We ran optB88-vdW on orthorhombic In2Te in Cmcm, No. 63 (-2% biaxial strain in the (100) plane) and found that its calculated band gap is 0.00 eV.

We ran DFT (r2SCAN) on cubic Nd3Ga in Pm-3m, No. 221 and found that its V_zz at the Ga nucleus is 0.00 ×10²¹ V/m².

When hexagonal bismuth trifluoride (BiF3) in P6_3/mmc, No. 194 is calculated with r²SCAN+SOC, the valence-band spin splitting Δ_v is 0.00 meV, the linear spin-splitting coefficient for holes is 0.00 eV Å, the spin splitting Δ_CB is 0.00 meV and the spin-splitting parameter α of the conduction band is 0.00 eV Å.

We ran DFT (r2SCAN) on tetragonal Ni4Zn3Sn in I4/mmm, No. 139 and found that its bare Drude plasma energy is 5.90 eV, its lowest of the three principal unscreened plasma energies is 5.41 eV, its lowest bulk plasmon energy is 14.26 eV, its −ε_1/ε_2 at 633 nm is 0.52, its absorptance averaged over the solar spectrum in the opaque limit is 40 % and its VLT (10 nm film) is 42 %.

We ran DD-RSH-CAM on N incorporated on the S sublattice (N_S) in orthorhombic YMgInS4 in Imma, No. 74 (site 8i at 0.24 0.25 0.01) and found that its trap level E_t − E_v (+3/+2) is 0.92 eV, its trap depth E_c − E_t (+3/+2) is 1.30 eV, its trap level E_t − E_v (+2/-1) is 1.08 eV and its trap depth E_c − E_t (+2/-1) is 1.14 eV.

We ran DFT (r2SCAN) on tetragonal V2RuSi in P4_122, No. 91 and found that its ΔE_f is -0.61 eV atom⁻¹.

We ran DFT (r2SCAN) on BaAl2Si2O8 in C2/c and found that its n(O 2p) per atom summed over filled states is 5.2 and its centre of gravity of the occupied O 2p states with respect to the top of the valence band is -2.21 eV.

When amorphous Al0.9Tm0.1O1.5 in contact with 4H-SiC is calculated with r²SCAN with hybrid band edges (remark: a learned potential made the glass; 4f levels left out), the hole injection barrier is 2.89 eV.

When VZn3 on 3C-SiC(001) is calculated with r²SCAN with HSE06 band edges (remark: this method failed its lab check), the E_c − E_F at the interface is 0.37 eV and the E_F − E_v at the interface is 1.86 eV.

When tetragonal RbAlTe2 (100) in I4/mcm, No. 140 is calculated with r²SCAN+rVV10, the surface formation energy is 0.31 J/m2.

We ran DFT (r2SCAN) on tetragonal Mg2HfRh4Ga in P4/mmm, No. 123 and found that its volume per atom is 14.8 Å³ per atom.

We ran hybrid DFT (HSE06) on the (110) surface of AgRh(SO4)2 in C2/m (ending in half a plane of O over S, half a plane of O and 2 O, from the bulk band edges) and found that its surface electron affinity (EA) is 6.66 eV.